monoclinic Ag$_{2}$TeO$_{4}$ [C2/m], calculated at 300 K
functional: r²SCAN
median speed of the phonons responsible for heat conduction along the hardest heat-flow direction: 1.4 km/s
median lifetime of heat-carrying phonons along the direction of lowest thermal conductivity: 5.8 ps